Crystal	Space group	System	Theory	Remark	Result
TiP<sub>2</sub>O<sub>6</sub>F<sub>2</sub>	P-3m1	-	rVV10	doubtful	electron effective mass m* 1.41 mₑ
Fe<sub>2</sub>CoGa(100) surface	F-43m	half a plane of FeCo termination above FeGa	r²SCAN	-	workfunction 4.49 eV
K<sub>3</sub>Cu<sub>3</sub>Ta<sub>2</sub>S<sub>8</sub>	C2/c	-	r2SCAN+rVV10	-	main component V<sub>zz</sub> of the EFG tensor at Ta -10.7 ×10²¹ V/m²; Ta-site field-gradient asymmetry parameter 0.95; magnitude of the Ta quadrupole coupling constant 824 MHz; highest ν<sub>NQR</sub>(Ta) 159 MHz
CaZnF<sub>4</sub>	I4<sub>1</sub>/a	V<sub>Ca</sub> defect	r2SCAN with HSE06 band edges	-	ZPL (e⁻ capture at q = 0) 6.45 eV; E<sub>rel</sub> (e⁻ capture at q = 0) 3.10 eV; luminescence band maximum for radiative capture of an electron by the defect with charge 0 3.36 eV; PL band width W(300 K) for electron capture by the 0 state 1.10 eV
Ga2Si2O7	P21/c	interstitial Ga, in the growth that favours it most	r2SCAN with HSE06 band edges	further charges may be stable	formation energy with the Fermi level at midgap 1.65 eV
LaHo3S6	P21/m	-	r²SCAN	-	average energy of the polar longitudinal-optic modes 37 meV
Cu2ZnSi	R-3m	-	r²SCAN	-	CIELAB lightness L* 88; CIELAB a* 0.00; b* coordinate in CIELAB colour space 1; chroma C* 1
Cmcm CaAg(111) on R3m InGaZnO4(11-20)	-	-	r2SCAN+rVV10 with HSE06 band edges	this method failed a lab check: a barrier's change between two metals on one substrate	φ<sub>Bn</sub> -0.0506 eV; φ<sub>Bp</sub> 3.04 eV
Ni2In-type MnCoGe	-	+1.5% [11-20] uniaxial strain	PBEsol	-	atomic volume 11.8 Å3/atom
LiHoAuAl	F-43m	-	r2SCAN shifted to the HSE06 gap	-	direct optical absorption coefficient α at λ = 589 nm 60 per μm; photovoltaic efficiency limit of a 0.5 μm film from direct optical transitions 5.6 %
Sc<sub>3</sub>InS<sub>6</sub>	R3	S<sub>i</sub> defect	r2SCAN with HSE06 band edges	further charges may be stable	(4+/3+) thermodynamic transition level above the valence band edge 0.46 eV; (4+/3+) thermodynamic transition level below the conduction band edge 1.95 eV; (3+/2+) thermodynamic transition level above the valence band edge 0.56 eV; (3+/2+) thermodynamic transition level below the conduction band edge 1.85 eV; (2+/0) thermodynamic transition level above the valence band edge 0.61 eV; (2+/0) thermodynamic transition level below the conduction band edge 1.80 eV
PtAu<sub>2</sub>Sb<sub>6</sub>	P-31m	-	r2SCAN+rVV10	-	G 33.2 GPa; tensile modulus 88.6 GPa; Poisson's ratio ν 0.34; volumetric mass density 9.58 g cm⁻³; bulk modulus (K) 88.9 GPa; Ranganathan–Ostoja-Starzewski anisotropy index 0.22
ordered Na<sub>2.5</sub>Li<sub>1.5</sub>TiS<sub>4</sub>	C2/c	-	r2SCAN + SOC	-	spin-splitting energy ΔE (VB) 0.00 meV; spin-splitting parameter α of the valence band 0.00 eV Å; spin splitting Δ<sub>CB</sub> 0.00 meV; conduction band spin splitting parameter α<sub>c</sub> 0.00 eV Å
anti-Ruddlesden–Popper Ca<sub>4</sub>Bi<sub>2</sub>O(001) with an orthorhombic NiSi(001) overlayer	-	-	r2SCAN+rVV10 with HSE06 band edges	this method failed a lab check: a barrier's change between two metals on one substrate	φ<sub>Bn</sub> 0.73 eV; φ<sub>Bp</sub> 0.19 eV
La<sub>8</sub>CuSi<sub>2</sub>	C2/m	-	r²SCAN	-	main component V<sub>zz</sub> of the EFG tensor at Cu -2.67 ×10²¹ V/m²; Cu-site field-gradient asymmetry parameter 0.94; magnitude of the Cu quadrupole coupling constant 14.2 MHz; highest ν<sub>NQR</sub>(Cu) 8.10 MHz; main component V<sub>zz</sub> of the EFG tensor at Si 1.43 ×10²¹ V/m²; Si-site field-gradient asymmetry parameter 0.43
Mn7S3Te4	Imm2	on the lattice of Zn7S3Te4	MACE-MPA-0 (machine-learned potential)	-	frequency of the lowest Γ-point optical mode (negative values denote imaginary frequencies) 18.08 cm⁻¹